WMoO4 (P-1) was studied in Boltzmann equation in the hybrid HSE06, where its relative weight of the Wigner coherence term in κ_lat at 300 K (BTE with the HSE06 hybrid functional) equals 0.84 % and its average phonon linewidth-to-frequency ratio at 300 K from the Boltzmann transport equation with HSE06 equals 0.77 %.
Within Boltzmann equation in the hybrid HSE06, monoclinic Al₂Si₂O₇ (C2/c) is found to have a relative weight of the Wigner coherence term in κ_lat at 300 K (BTE with the HSE06 hybrid functional) of 2.55 %, a ratio of κ_L along the most conductive direction to that along the least conductive at 300 K (Boltzmann transport, HSE06) of 1.15, a HSE06-BTE phonon thermal conductivity at 300 K, minimised over all directions of 20.47 W/m·K, a mean relative phonon linewidth at 300 K (HSE06) of 0.8 % and an average κ_L at 300 K (HSE06, BTE) of 21.69 W/m·K.